First-principles data

Compound & Symmetry & Theory & Result \\
\hline
chalcopyrite CuBS2 & - & PET-OMAD-S (machine-learned potential) & unit cell volume 220.0 Å³; number of atoms in the cell 16 \\
Th3Al3Si & Imm2 & r²SCAN & unit cell volume (14 atoms) 346.5 Å³ \\
Au3CuSn4 & C2/m & GGA-PBEsol & unit cell volume 343.6 Å³; number of formula units Z 2 \\
Ti3Co2Cu3 & P-62m & GGA-PBEsol & unit cell volume (8 atoms) 104.2 Å³ \\
Nb2Pd3 & Fmmm & r²SCAN & unit cell volume (20 atoms) 318.1 Å³ \\
La8Ir3 & R-3 & GGA-PBEsol & unit cell volume (hexagonal axes) 1030 Å³; number of formula units Z 3 \\
LiGeF5 & C2/c & r²SCAN & unit cell volume 340.8 Å³; number of formula units Z 4 \\
CaMg3O4 & Pm-3m & GGA-PBEsol & unit cell volume (8 atoms) 84.88 Å³; volume per atom 10.61 Å³ \\
AgCuSn & Imm2 & GGA-PBEsol & unit cell volume (Z = 2) 103.5 Å³ \\
K2Ba2SbBi & P4mm & HSE06 & unit cell volume 305.6 Å³; number of formula units Z 1 \\
Zn2TeS & P-4m2 & Stillinger-Weber (force field) & unit cell volume (4 atoms) 96.91 Å³ \\
In3AlAs2SbP & Cm & HISS+SOC & unit cell volume 436.2 Å³; number of formula units Z 2 \\
Ca2CdZnS4 & Pmm2 & PET-MAD-S 1.6+D3(BJ) (machine-learned potential) & unit cell volume 208.0 Å³; number of formula units Z 1 \\
TlGaAl2As4 & P-42_1m & r2SCAN+rVV10 & unit cell volume (Z = 2) 391.2 Å³ \\
Ca2SnI6 & C2/m & r2SCAN+rVV10 & unit cell volume 732.1 Å³; number of atoms in the cell 18; volume per atom 40.67 Å³ \\
Nd3HoO6 & R-3 & HSE06 & unit cell volume (hexagonal axes, Z = 6) 990.0 Å³; volume per atom 16.50 Å³ \\